Simulation summary

We ran DFT-r2SCAN on LaPtP [P-6m2] and found that its mean atoms-in-molecules (AIM) basin volume for La is 20.4 Å3, its mean atoms-in-molecules (AIM) basin volume for Pt is 23.4 Å3 and its mean atoms-in-molecules (AIM) basin volume for P is 19.9 Å3. When LaCu3Zn2 [P6/mmm] is calculated with DFT-r2SCAN, the mean atoms-in-molecules (AIM) basin volume for La is 22.0 Å3, the mean atoms-in-molecules (AIM) basin volume for Cu is 15.9 Å3 and the mean atoms-in-molecules (AIM) basin volume for Zn is 14.6 Å3. When Ba2Sr2Ga3 [C2/m] is calculated with DFT-r2SCAN, the mean atoms-in-molecules (AIM) basin volume for Ba is 35.8 Å3, the mean atoms-in-molecules (AIM) basin volume for Sr is 25.5 Å3 and the mean atoms-in-molecules (AIM) basin volume for Ga is 43.6 Å3. When orthorhombic Co5NiPt6 [#71] is calculated with DFT-r2SCAN, the mean atoms-in-molecules (AIM) basin volume for Co is 10.0 Å3, the mean atoms-in-molecules (AIM) basin volume for Ni is 10.2 Å3 and the mean atoms-in-molecules (AIM) basin volume for Pt is 16.7 Å3. When rhombohedral As2Se2Te [#160] is calculated with r²SCAN+rVV10, the mean atoms-in-molecules (AIM) basin volume for As is 18.5 Å3, the mean atoms-in-molecules (AIM) basin volume for Te is 33.4 Å3 and the mean atoms-in-molecules (AIM) basin volume for Se is 26.7 Å3. We ran DFT-r2SCAN on orthorhombic PdPtY2 [#26] and found that its mean atoms-in-molecules (AIM) basin volume for Y is 15.7 Å3, its mean atoms-in-molecules (AIM) basin volume for Pd is 27.2 Å3 and its mean atoms-in-molecules (AIM) basin volume for Pt is 30.0 Å3. When rhombohedral Cl18Nb6Tl2V [#148] is calculated with r²SCAN+U, the mean atoms-in-molecules (AIM) basin volume for Tl is 30.6 Å3, the mean atoms-in-molecules (AIM) basin volume for Nb is 13.8 Å3, the mean atoms-in-molecules (AIM) basin volume for V is 12.2 Å3 and the mean atoms-in-molecules (AIM) basin volume for Cl is 25.7 Å3. We ran DFT-r2SCAN on orthorhombic Ge2HoNi [#63] and found that its mean atoms-in-molecules (AIM) basin volume for Ho is 16.3 Å3, its mean atoms-in-molecules (AIM) basin volume for Ni is 14.2 Å3 and its mean atoms-in-molecules (AIM) basin volume for Ge is 19.4 Å3. We ran DFT-r2SCAN on SrMg2Au2Ga2 [R-3m] and found that its mean atoms-in-molecules (AIM) basin volume for Sr is 20.5 Å3, its mean atoms-in-molecules (AIM) basin volume for Mg is 6.8 Å3, its mean atoms-in-molecules (AIM) basin volume for Au is 36.4 Å3 and its mean atoms-in-molecules (AIM) basin volume for Ga is 23.2 Å3. When orthorhombic Cs2HfS4Zn [#70] is calculated with r²SCAN+rVV10, the mean atoms-in-molecules (AIM) basin volume for Cs is 39.6 Å3, the mean atoms-in-molecules (AIM) basin volume for Zn is 13.4 Å3, the mean atoms-in-molecules (AIM) basin volume for Hf is 14.4 Å3 and the mean atoms-in-molecules (AIM) basin volume for S is 36.6 Å3. When orthorhombic CdCs2Sb2Zn [#72] is calculated with r²SCAN+rVV10, the mean atoms-in-molecules (AIM) basin volume for Cs is 39.8 Å3, the mean atoms-in-molecules (AIM) basin volume for Cd is 23.2 Å3, the mean atoms-in-molecules (AIM) basin volume for Zn is 18.2 Å3 and the mean atoms-in-molecules (AIM) basin volume for Sb is 41.8 Å3. We ran DFT-r2SCAN on Sc3Ga2Al [P4/mmm] and found that its mean atoms-in-molecules (AIM) basin volume for Sc is 12.4 Å3, its mean atoms-in-molecules (AIM) basin volume for Ga is 25.1 Å3 and its mean atoms-in-molecules (AIM) basin volume for Al is 25.5 Å3.